When F30Li4NbTi4V (No. 88) is calculated with r2SCAN+rVV10, the volume of the conventional unit cell (160 atoms) is 2018 Å³ and the volume per atom is 12.61 Å³.

When MgMnSe2 (No. 115) is calculated with PBE, the unit cell volume (4 atoms) is 103.1 Å³.

We ran MACE-MPA-0 (machine-learned potential) on potassium metasilicate (No. 15) and found that its unit cell volume (Z = 4) is 454.7 Å³.

When FMgPSr (No. 63) is calculated with r2SCAN, the unit-cell volume (Z = 4) is 366.7 Å³.

When B2O6TiV (No. 148) is calculated with r2SCAN+U, the conventional cell volume (hexagonal axes, Z = 3) is 277.2 Å³.

When strontium dialuminate (No. 15) is calculated with r2SCAN0, the unit cell volume (Z = 4) is 618.7 Å³.

When Hf3Os4Tl3Zr3 (No. 107) is calculated with r2SCAN, the conventional cell volume is 516.1 Å³ and the number of formula units Z is 2.

We ran r2SCAN on Ta5Ni6Sn6 (Cm) and found that its cell volume V (34 atoms) is 622.9 Å³ and its volume per atom is 18.32 Å³.

When CaNi2O4 (No. 12) is calculated with r2SCAN+U, the volume of the unit cell is 314.4 Å³ and the number of formula units Z is 4.

We ran PBEsol on PdSbPo (R3) and found that its conventional cell volume (hexagonal axes, 36 atoms) is 879.8 Å³.

When Ga2O7Pd2 (No. 10) is calculated with r2SCAN, the unit cell volume is 471.7 Å³ and the number of atoms in the cell is 44.

We ran TM on AsLaRh (No. 194) and found that its unit cell volume is 129.0 Å³ and its number of formula units Z is 2.